non-crystalline Ta0.72Zr0.23Nb0.05O2.385 | r2SCAN+rVV10 (remark: a learned potential made the glass; this method failed its lab check; its conductivities tend to be low) | κ_AF at 600 K: 0.826 W m⁻¹ K⁻¹
non-crystalline Bi0.49Ti0.31Nb0.2O1.855 | r2SCAN+rVV10 (remark: a learned potential made the glass; this method failed its lab check; its conductivities tend to be low) | κ_AF at 100 K: 0.330 W m⁻¹ K⁻¹ | κ_AF at 150 K: 0.460 W m⁻¹ K⁻¹ | κ_AF at 200 K: 0.556 W m⁻¹ K⁻¹ | κ_AF at 250 K: 0.625 W m⁻¹ K⁻¹ | κ_AF at 400 K: 0.737 W m⁻¹ K⁻¹ | κ_AF at 500 K: 0.772 W m⁻¹ K⁻¹
non-crystalline Hf0.43Y0.37La0.15Al0.05O1.715 | r2SCAN+rVV10 (remark: a learned potential made the glass; this method failed its lab check; its conductivities tend to be low) | κ_AF at 100 K: 0.416 W m⁻¹ K⁻¹ | κ_AF at 150 K: 0.567 W m⁻¹ K⁻¹ | κ_AF at 200 K: 0.675 W m⁻¹ K⁻¹ | κ_AF at 250 K: 0.750 W m⁻¹ K⁻¹ | κ_AF at 400 K: 0.864 W m⁻¹ K⁻¹ | κ_AF at 500 K: 0.898 W m⁻¹ K⁻¹
non-crystalline Si0.75Y0.25O1.875 | r2SCAN+rVV10 (remark: a learned potential made the glass; this method failed its lab check; its conductivities tend to be low) | κ_AF at 100 K: 0.413 W m⁻¹ K⁻¹ | κ_AF at 150 K: 0.556 W m⁻¹ K⁻¹ | κ_AF at 200 K: 0.654 W m⁻¹ K⁻¹ | κ_AF at 250 K: 0.724 W m⁻¹ K⁻¹ | κ_AF at 400 K: 0.851 W m⁻¹ K⁻¹ | κ_AF at 500 K: 0.897 W m⁻¹ K⁻¹
non-crystalline Sn0.56Al0.39In0.05O1.78 | r2SCAN+rVV10 (remark: a learned potential made the glass; this method failed its lab check; its conductivities tend to be low) | κ_AF at 100 K: 0.411 W m⁻¹ K⁻¹ | κ_AF at 150 K: 0.581 W m⁻¹ K⁻¹ | κ_AF at 200 K: 0.708 W m⁻¹ K⁻¹ | κ_AF at 250 K: 0.801 W m⁻¹ K⁻¹ | κ_AF at 400 K: 0.954 W m⁻¹ K⁻¹ | κ_AF at 500 K: 1.00 W m⁻¹ K⁻¹
amorphous Si43N27C21H9 at 2.811 g/cm³ | r2SCAN+rVV10 (remark: a learned potential made the glass; this method failed its lab check; its conductivities tend to be low) | κ_AF at 100 K: 0.513 W m⁻¹ K⁻¹ | κ_AF at 150 K: 0.825 W m⁻¹ K⁻¹ | κ_AF at 200 K: 1.06 W m⁻¹ K⁻¹ | κ_AF at 250 K: 1.23 W m⁻¹ K⁻¹ | κ_AF at 400 K: 1.51 W m⁻¹ K⁻¹ | κ_AF at 500 K: 1.60 W m⁻¹ K⁻¹
non-crystalline Sb53Se21Te26 | r2SCAN+rVV10 (remark: a learned potential made the glass; this method failed its lab check; its conductivities tend to be low) | κ_AF at 100 K: 0.156 W m⁻¹ K⁻¹ | κ_AF at 150 K: 0.162 W m⁻¹ K⁻¹ | κ_AF at 200 K: 0.165 W m⁻¹ K⁻¹ | κ_AF at 250 K: 0.166 W m⁻¹ K⁻¹ | κ_AF at 400 K: 0.167 W m⁻¹ K⁻¹ | κ_AF at 500 K: 0.168 W m⁻¹ K⁻¹
non-crystalline Al0.86Hf0.14O1.57 | r2SCAN+rVV10 (remark: a learned potential made the glass; this method failed its lab check; its conductivities tend to be low) | κ_AF at 600 K: 1.55 W m⁻¹ K⁻¹